Task: estimate the r2SCAN+rVV10 result for nickel gold telluride (NiAuTe₂) (R3̄m).
Answer: volume of the unit cell (hexagonal axes) 295.7 Å³, number of formula units Z 3 and volume per atom 24.64 Å³

Task: estimate the MACE-MPA-0 (machine-learned potential) result for brookite titania (Pbca).
Answer: volume of the unit cell (24 atoms) 265.8 Å³ and volume per atom 11.08 Å³

Q: What does DFT-LDA give for Zr2Os3Ga (P63/mmc)?
A: The volume of the unit cell (12 atoms) is 192.7 Å³ and the volume per atom is 16.06 Å³.

Q: What does GGA-PBEsol give for thortveitite-type scandium disilicate?
A: The volume of the unit cell is 253.0 Å³ and the number of atoms in the cell is 22.

Task: estimate the PET-OMat-S (machine-learned potential) result for TaP (P-6m2).
Answer: volume of the unit cell (2 atoms) 31.86 Å³

Q: What does PET-OMat-S (machine-learned potential) give for YPt₂Sn intermetallic (P6₃/mmc)?
A: The volume of the unit cell (Z = 2) is 164.2 Å³.

Task: estimate the r²SCAN result for cadmium vanadium oxide (CdVO₃) (Cmmm).
Answer: volume of the unit cell 323.7 Å³ and number of formula units Z 4

Task: estimate the rev-vdW-DF2 result for 2H-cuprous aluminate (P6₃/mmc).
Answer: volume of the unit cell 81.50 Å³ and number of formula units Z 2

Task: estimate the r²SCAN result for Ca₂ZrNi₉ intermetallic (R3̄m).
Answer: volume of the unit cell (hexagonal axes, Z = 3) 492.1 Å³

Q: What does r2SCAN+rVV10 give for Al₃CO₂ (R3̄m)?
A: The volume of the unit cell (hexagonal axes) is 182.0 Å³, the number of atoms in the cell is 18 and the volume per atom is 10.11 Å³.

Q: What does r2SCAN+D4 give for fcc calcium?
A: The volume of the unit cell is 170.7 Å³ and the number of atoms in the cell is 4.

Q: What does r²SCAN give for zinc manganese vanadium nitride (Zn₃MnVN₄) (Cm)?
A: The volume of the unit cell (144 atoms) is 1669 Å³ and the volume per atom is 11.59 Å³.

Task: estimate the rMS-RPBEl result for SrZn₂Y intermetallic (Fm3̄m).
Answer: volume of the unit cell 419.2 Å³ and number of atoms in the cell 16

Task: estimate the SevenNet-0 (machine-learned potential) result for Sr₄Cd₃AgIn₄ intermetallic (Pm).
Answer: volume of the unit cell 354.6 Å³, number of atoms in the cell 12 and volume per atom 29.55 Å³

Q: What does r2SCAN+rVV10 give for NaCaBi intermetallic (P6̄2m)?
A: The volume of the unit cell (Z = 3) is 269.8 Å³.

Task: estimate the r2SCAN+rVV10 result for C₁₆H₁₆O₅S (P1̄).
Answer: volume of the unit cell 707.6 Å³, number of atoms in the cell 76 and volume per atom 9.310 Å³

Task: estimate the GGA-PBEsol result for Hf3AgAu2Zn6 (Immm).
Answer: volume of the unit cell 383.0 Å³, number of atoms in the cell 24 and volume per atom 15.96 Å³

Task: estimate the HSE result for In3GaSe3 (Pnnm).
Answer: volume of the unit cell 775.0 Å³, number of formula units Z 4 and volume per atom 27.68 Å³

Q: What does GGA-PBEsol give for hafnium platinum silicide (HfPtSi) (Pnma)?
A: The volume of the unit cell is 189.4 Å³, the number of formula units Z is 4 and the volume per atom is 15.78 Å³.

Task: estimate the HISS result for Ta₅TiIn₂ intermetallic (I4/mmm).
Answer: volume of the unit cell 294.3 Å³ and number of formula units Z 2

Q: What does r²SCAN give for Sc6Ni2Au (Immm)?
A: The volume of the unit cell is 702.4 Å³ and the number of formula units Z is 4.

Q: What does GGA-PBEsol give for zirconium nickel selenide (Zr₆NiSe₂) (P6̄2m)?
A: The volume of the unit cell (9 atoms) is 169.7 Å³ and the volume per atom is 18.86 Å³.

Q: What does Tersoff (force field) give for orthorhombic tridymite (silicon dioxide) (C222₁)?
A: The volume of the unit cell (24 atoms) is 376.9 Å³.

Q: What does r²SCAN give for Rh₂SbAs (Pmc2₁)?
A: The volume of the unit cell is 138.5 Å³ and the number of formula units Z is 2.